According to r²SCAN, tetragonal Sr<sub>2</sub>Pt<sub>4</sub>Al<sub>3</sub>Sn in P-4m2, no. 115 has a cell volume V (Z = 1) of 205.2 Å³ and a volume per atom of 20.52 Å³.
According to r²SCAN, tetragonal LiInS<sub>2</sub> in I4<sub>1</sub>/amd, no. 141 has a cell volume V of 303.7 Å³ and a number of formula units Z of 4.
At the r²SCAN level, NaHo2Te3 in P3m1 shows a cell volume V (Z = 3) of 544.7 Å³.
At the rVV10 level, zincochromite (ZnCr<sub>2</sub>O<sub>4</sub>) shows a cell volume V of 595.8 Å³ and a number of formula units Z of 8.
According to GGA-PBEsol, tetragonal Si<sub>2</sub>C in I-4m2, no. 119 has a cell volume V of 154.2 Å³ and a number of formula units Z of 4.
According to r²SCAN+D4, TmP in Fm-3m (remark: not the ground state) has a cell volume V (8 atoms) of 175.3 Å³ and a volume per atom of 21.91 Å³.
At the r²SCAN level, La4O5Se in P-3m1 shows a cell volume V of 185.0 Å³ and a number of formula units Z of 1.
According to r²SCAN+D3(BJ), monoclinic Ga<sub>2</sub>TeSe<sub>4</sub> in C2/m, no. 12 has a cell volume V (14 atoms) of 368.2 Å³.
At the GGA-PBEsol level, rhombohedral BaSrPdMg in R3m, no. 160 shows a cell volume V (hexagonal axes, Z = 3) of 437.9 Å³.
At the r²SCAN level, RhPt4Zn5 in P4/mmm shows a cell volume V of 139.3 Å³ and a number of atoms in the cell of 10.
At the rev-vdW-DF2 level, trigonal CdSiSbCl in P3m1, no. 156 shows a cell volume V of 228.2 Å³ and a number of atoms in the cell of 8.
At the EAM (force field) level, cubic W<sub>7</sub>Ta in Pm-3, no. 200 shows a cell volume V of 133.1 Å³, a number of formula units Z of 1 and a volume per atom of 16.64 Å³.
According to HSE, rhombohedral RbAuH<sub>2</sub> in R-3m, no. 166 has a cell volume V (hexagonal axes, Z = 3) of 312.8 Å³ and a volume per atom of 26.07 Å³.
According to HSEsol, orthorhombic Y<sub>4</sub>BSeS<sub>2</sub> in Cmmm, no. 65 has a cell volume V (Z = 2) of 333.9 Å³ and a volume per atom of 20.87 Å³.
According to PET-OMat-S (machine-learned potential), monoclinic HfTiN<sub>2</sub> in C2/m, no. 12 has a cell volume V of 258.1 Å³ and a number of formula units Z of 6.
According to PET-MAD-S 1.6 (machine-learned potential), CdI2-type IrTe<sub>2</sub> has a cell volume V of 74.10 Å³, a number of formula units Z of 1 and a volume per atom of 24.70 Å³.